First-principles data

formula & space group & method & result \\
\hline
Na2NiSO4F2 & C2/m & r²SCAN & volume of the unit cell 495.2 Å³; number of atoms in the cell 40 \\
ZrHf4N6 & Cmcm & r²SCAN & volume of the unit cell (44 atoms) 524.5 Å³ \\
PbO2 & P321 & GGA-PBE & volume of the unit cell 122.6 Å³; number of atoms in the cell 9; volume per atom 13.62 Å³ \\
Ag2Pd3Sr & P6/mmm & GGA-PBEsol & volume of the unit cell (6 atoms) 114.2 Å³ \\
CrCo8 & I4/mmm & PET-OMat-S (machine-learned potential) & volume of the conventional unit cell 195.9 Å³; number of formula units Z 2; volume per atom 10.89 Å³ \\
NiZr4S8 & C2/m & PET-OMat-S (machine-learned potential) & volume of the conventional unit cell 528.4 Å³; number of formula units Z 2 \\
CdScMg2 & I4/mmm & r²SCAN & cell volume V 348.5 Å³; number of atoms in the cell 16 \\
Al2Co3Ni & P4/mmm & PET-OMat-S (machine-learned potential) & unit-cell volume (6 atoms) 68.47 Å³; volume per atom 11.41 Å³ \\
ZnCsPS4 & P4/n & r²SCAN+rVV10 & volume of the unit cell (Z = 2) 382.9 Å³ \\
PtCdF6 & R-3 & SevenNet-l3i5 (machine-learned potential) & unit-cell volume (hexagonal axes) 359.0 Å³; number of formula units Z 3 \\
PbSrH4 & P4/nmm & PET-MAD-S 1.6+D3(BJ) (machine-learned potential) & cell volume V (12 atoms) 174.4 Å³ \\
SnSb & Pmna & r²SCAN & cell volume 454.5 Å³; number of atoms in the cell 16 \\